With PET-OMat-S (machine-learned potential), we obtain for ReAuZn2 (P4/mmm) a conventional cell volume of 61.15 Å³ and a number of formula units Z of 1.
Calculations on Ag8Cd4Si4Te7Se8S (P1) with r²SCAN+rVV10 yield a conventional cell volume of 874.2 Å³ and a number of formula units Z of 1.
With r2SCAN meta-GGA, we obtain for trigonal potassium hexafluorogermanate a conventional cell volume (9 atoms) of 125.8 Å³.
With HSE06 hybrid DFT, we obtain for Fe2AlGaGe2 (P4mm) a conventional cell volume (6 atoms) of 84.02 Å³.
With r²SCAN+D3(BJ), we obtain for Mo3Si2 (P4/mbm) a conventional cell volume (10 atoms) of 140.3 Å³.
With r2SCAN meta-GGA, we obtain for LiTaRuSi (F-43m) a conventional cell volume of 216.8 Å³ and a number of formula units Z of 4.
With DFT (PBE), we obtain for HfZr3C2N2 (Cm) a conventional cell volume of 199.9 Å³ and a number of atoms in the cell of 16.
With r2SCAN meta-GGA, we obtain for InScO3 (R3c) a conventional cell volume (hexagonal axes) of 366.8 Å³ and a number of atoms in the cell of 30.
Calculations on yttrium oxybromide (P4/nmm) with r²SCAN+D3 yield a conventional cell volume (Z = 2) of 121.1 Å³ and a volume per atom of 20.19 Å³.
Calculations on Si7C (Cm) with MACE-MPA-0 (machine-learned potential) yield a conventional cell volume of 283.8 Å³ and a number of atoms in the cell of 16.
Calculations on BaSr2MgSi2O8 (P-3m1) with SevenNet-l3i5 (machine-learned potential) yield a conventional cell volume (Z = 1) of 189.9 Å³.
Calculations on W3Mo3Co7 (R3m) with EAM (force field) yield a conventional cell volume (hexagonal axes) of 530.3 Å³ and a number of formula units Z of 3.
Calculations on Y5B2 (Cmmm) with r2SCAN meta-GGA yield a conventional cell volume (70 atoms) of 1725 Å³.
With HSE06 hybrid DFT, we obtain for Sr5ZrTi4O15 (R-3m) a conventional cell volume (hexagonal axes) of 919.5 Å³ and a number of formula units Z of 3.
With DFT (PBEsol), we obtain for antiperovskite Ca3SnO (Pm-3m) a conventional cell volume (5 atoms) of 108.8 Å³.
With r2SCAN meta-GGA, we obtain for PbBi2SnO6 (R3) a conventional cell volume (hexagonal axes, Z = 3) of 471.8 Å³ and a volume per atom of 15.73 Å³.
Calculations on zinc selenide (P42/mnm) with DFT (PBEsol) yield a conventional cell volume of 188.9 Å³ and a number of formula units Z of 4.
Calculations on Na2TiTeO6 (R3) with r2SCAN meta-GGA yield a conventional cell volume (hexagonal axes) of 370.8 Å³ and a number of atoms in the cell of 30.
Calculations on titanium monosilicide (Cmmm) with DFT (PBEsol) yield a conventional cell volume of 56.43 Å³, a number of atoms in the cell of 4 and a volume per atom of 14.11 Å³.
With DFT (PBEsol), we obtain for CdHgZn2Se4 (P-42m) a conventional cell volume of 202.0 Å³ and a number of atoms in the cell of 8.
With DFT (PBEsol), we obtain for Ti3Rh2Cu (P-3m1) a conventional cell volume of 86.29 Å³ and a number of formula units Z of 1.
Calculations on MgTiO3 (R3m) with MACE-MPA-0 (machine-learned potential) yield a conventional cell volume (hexagonal axes) of 182.1 Å³ and a number of formula units Z of 3.
With PET-OMat-S (machine-learned potential), we obtain for Mo6PtGa (Pm-3) a conventional cell volume of 124.2 Å³ and a number of formula units Z of 1.
Calculations on diiron phosphide (P-62m) with DFT-LDA yield a conventional cell volume of 91.53 Å³ and a number of formula units Z of 3.